DFT results

With hybrid DFT (HSE06), we obtain for Ag2RbKCs2Sb2 (Pm) a volume of the conventional unit cell (8 atoms) of 322.3 Å³. With DFT (r2SCAN), we obtain for Sn3Al4Ga6Mg3P16 (P-43n) a volume of the conventional unit cell (Z = 2) of 1407 Å³ and a volume per atom of 21.98 Å³. With DFT (r2SCAN), we obtain for Hg2GeTe4 (I-4) a volume of the conventional unit cell (Z = 2) of 470.3 Å³ and a volume per atom of 33.59 Å³. With DFT (r2SCAN), we obtain for YCdSb (P4/nmm) a volume of the conventional unit cell of 164.2 Å³, a number of atoms in the cell of 6 and a volume per atom of 27.37 Å³. With MACE-MPA-0 (machine-learned potential), we obtain for NiSrGe2 (R-3m) a volume of the conventional unit cell (hexagonal axes, Z = 3) of 248.1 Å³ and a volume per atom of 20.67 Å³. With rev-vdW-DF2, we obtain for SrZnCl4 (I41/a) a volume of the conventional unit cell of 604.3 Å³ and a number of formula units Z of 4. Calculations on In4SbBi3 (Pmma) with PET-OMat-S (machine-learned potential) yield a volume of the conventional unit cell (16 atoms) of 494.9 Å³ and a volume per atom of 30.93 Å³. With r²SCAN+rVV10, we obtain for FeTe (Cmc21) a volume of the conventional unit cell (Z = 4) of 221.4 Å³. Calculations on ZnAu2SiSe2S2 (C2) with DFT (r2SCAN) (remark: doubtful: this method may have relaxed the cell to another structure than the given one) yield a volume of the conventional unit cell (Z = 2) of 365.5 Å³. Calculations on rock-salt strontium selenide (Fm-3m) with DFT (PBE) yield a volume of the conventional unit cell of 250.2 Å³, a number of atoms in the cell of 8 and a volume per atom of 31.27 Å³. Calculations on InBNSb (Pmm2) with PET-MAD-S 1.6 (machine-learned potential) yield a volume of the conventional unit cell (4 atoms) of 74.58 Å³. With PET-MAD-S 1.6 (machine-learned potential), we obtain for GaPd2Pt (Fmmm) a volume of the conventional unit cell of 475.8 Å³, a number of atoms in the cell of 32 and a volume per atom of 14.87 Å³.